Within DFT-r2SCAN, BiMoN<sub>3</sub> [Cmcm, #63] (on the lattice of YMoN3) is found to have a lowest optical phonon at the zone centre (negative if imaginary) of 38.92 cm⁻¹.

Mg<sub>8</sub>Mn<sub>3</sub>O<sub>11</sub> [R-3m, #166] was studied in r2SCAN+U, where its energy above hull equals 14 meV/atom and its density equals 4.14 g/cm³.

Within a learned potential, harmonic, on a structure that the potential relaxed and DFT didn't, F<sub>6</sub>InP [R-3m, #166] is found to have a lowest optical phonon at Γ (negative if imaginary) by a learned potential of 32 cm⁻¹, a highest phonon at Γ without the LO shift by a learned potential of 846 cm⁻¹, a lowest phonon among the waves that double the cell (negative if imaginary) by a learned potential of -29 cm⁻¹, a most imaginary phonon (negative, or 0 if there is none) by a learned potential of -29 cm⁻¹ and a top of the phonon spectrum by a learned potential of 940 cm⁻¹.

Within DFT-r2SCAN, a vacancy on the O site in non-crystalline O-Sn (33.3 at.% Sn, balance O) (mean over sites, Fermi level at the valence band's top, against O2 molecules) (remark: the same calculation in HSE06 failed its lab check; a learned potential made the glass) is found to have a formation energy (charge +2) of -0.71 eV and a formation energy (charge 0) of 2.71 eV.

Co<sub>6</sub>MgO<sub>16</sub>Zn<sub>4</sub> [Cm, #8] was studied in r2SCAN+U, where its magnetisation equals 0.17 T.

Cr<sub>3</sub>CuO<sub>8</sub> [C2/m, #12] was studied in r2SCAN+U, where its rms displacement along one axis at 0 K (Cu) equals 0.048 Å, its rms displacement along one axis at 0 K (Cr) equals 0.038 Å and its rms displacement along one axis at 0 K (O) equals 0.059 Å.

PtRb<sub>2</sub>S<sub>2</sub> [Immm, #71] was studied in r2SCAN+rVV10 (remark: without LO-TO splitting), where its highest zone-center phonon equals 353 cm⁻¹.

GaNiRhV [I-4m2, #119] was studied in DFT-r2SCAN, where its quadrupole coupling size (Ni) equals 3.86 MHz, its highest NQR line (Ni) equals 1.93 MHz, its field gradient Vzz (Rh) equals -1.26 ×10²¹ V/m², its field gradient's asymmetry (Rh) equals 0.00, its field gradient Vzz (Ga) equals 2.48 ×10²¹ V/m² and its field gradient's asymmetry (Ga) equals 0.00.

Within r2SCAN with HSE06 band edges, a Zr atom occupying a La lattice site in LaO<sub>9</sub>V<sub>3</sub> [P2<sub>1</sub>/m, #11] (in the growth that favours it most) is found to have a formation energy with Fermi level in mid gap of 1.33 eV.

Within DFT-r2SCAN, MgPd14Ga [P4/mmm] is found to have a mean Bader basin volume (Mg) of 5.2 Å³, a mean Bader basin volume (Pd) of 15.8 Å³ and a mean Bader basin volume (Ga) of 11.7 Å³.

Within DFT-r2SCAN, La<sub>2</sub>MgO<sub>2</sub>Se<sub>2</sub> [P-4m2, #115] is found to have a largest longitudinal e of 0.29 C/m², a largest longitudinal d of 4.1 pC/N, a largest shear d of 9.5 pC/N, a size of hydrostatic d of 0.0 pC/N, a largest longitudinal g of 29.2 mV m/N and a largest thickness coupling k2 of 0.5 %.

Ba3O2S [P-3m1] was studied in r2SCAN shifted to the HSE06 gap, where its onset of direct absorption at 1 per μm equals 3.15 eV, its calculated onset above band gap equals 0.18 eV, its onset of direct absorption at 10 per μm equals 3.84 eV, its direct absorption at 589 nm equals 0.00 per μm and its efficiency of an ideal solar cell 0.5 μm thick by direct absorption equals 2.9 %.

Within DFT-r2SCAN, Sc<sub>2</sub>TiZn<sub>3</sub> [Cmmm, #65] is found to have a density of 5.305 g/cm³, a mean distance to the nearest neighbour of 2.801 Å, a lattice constant a of 4.601 Å, a lattice constant b of 13.81 Å, a lattice constant c of 3.289 Å and a mean distance from the Zn site to its first shell of neighbours of 2.982 Å.

Ca<sub>3</sub>IrO<sub>5</sub> [C2/c, #15] was studied in DFT-r2SCAN, where its largest atomic moment equals 0.45 μB, its magnetisation equals 0.00 T and its lead of parallel spins over the best other order equals -3 meV per magnetic atom.

Within DFT-r2SCAN, the Nb<sub>2</sub>O<sub>8</sub>Sr<sub>3</sub> (01-15) surface [R-3m, #166] (O termination above 2 O) is found to have an outer atoms move out from slab middle (O) of 0.11 Å.

Within r2SCAN+rVV10, the Nb<sub>2</sub>CS<sub>2</sub>/monolayer GaSe junction is found to have a unrelaxed work of separation of 0.267 J/m², a spacing of 3.38 Å, a work function of the contact of 5.79 eV and a change of vacuum level on adding the sheet of -0.291 eV.

GeNi<sub>4</sub>O<sub>8</sub>Ti [F-43m, #216] was studied in r2SCAN+U and HSE06 (remark: signs depend on the cell's orientation), where its piezoelectric stress coefficient (e14) equals 0.02 C/m².

Interstitial Mg in MgO<sub>3</sub>Si [Pbca, #61] (in the growth that favours it most) was studied in r2SCAN with HSE06 band edges (remark: further charges may be stable), where its formation energy with Fermi level at valence band top (charge +2) equals -5.45 eV.

Within DFT-r2SCAN, At<sub>2</sub>Co [I-42d, #122] is found to have a Neel temperature of 135 K, a mean field temperature of 216 K, a Curie Weiss temperature of -220 K, a magnon bandwidth of 42 meV, a fastest magnon speed of 19 km/s and a slowest magnon speed of 12 km/s.

Within TASK, CaCl<sub>6</sub>Cs<sub>2</sub>Sr [Fm-3m, #225] is found to have a calculated smallest direct gap of 7.787 eV.

Within HSE06 + spin-orbit coupling, n-type carriers in MoNiP<sub>2</sub> [P6<sub>3</sub>/mmc, #194] is found to have a Seebeck coefficient at 300 K (doping 1e+18 per cm³) of 1 μV/K.

O<sub>8</sub>SnW<sub>2</sub> [P2/c, #13] was studied in DFT-r2SCAN, where its lattice thermal conductivity along a at 300 K by the Boltzmann equation in r2SCAN equals 10.21 W/(m K), its lattice thermal conductivity along b at 300 K by the Boltzmann equation in r2SCAN equals 7.73 W/(m K), its lattice thermal conductivity along c at 300 K by the Boltzmann equation in r2SCAN equals 10.35 W/(m K), its free path beyond which half of the heat is carried at 300 K by the Boltzmann equation in r2SCAN equals 96.9 nm, its mean lattice thermal conductivity with one isotope of each element at 300 K by the Boltzmann equation in r2SCAN equals 9.10 W/(m K) and its share of the heat-carrying phonons' scattering that is by four-phonon collisions at 300 K by the Boltzmann equation in r2SCAN equals 3.8 %.

TiSn2O6 [P42/mnm] was studied in r2SCANh, where its electronic permittivity equals 4.58, its lowest optical vibration at Γ equals 114 cm⁻¹ and its highest vibration at Γ, with the longitudinal shift equals 793 cm⁻¹.

Cu<sub>2</sub>NbO<sub>8</sub>SmSr<sub>2</sub> [I4/mcm, #140] was studied in r2SCAN+U, where its mean Bader charge (Sr) equals 1.64 e, its mean Bader charge (Sm) equals 2.18 e, its mean Bader charge (Cu) equals 1.11 e, its mean Bader charge (Nb) equals 2.86 e and its mean Bader charge (O) equals -1.32 e.